Calculated properties

Hg3CdS2Te2 [R3m]
functional: MACE-MPA-0+D3(BJ) (machine-learned potential)
cell volume (hexagonal axes, 24 atoms): 734.5 Å³
volume per atom: 30.61 Å³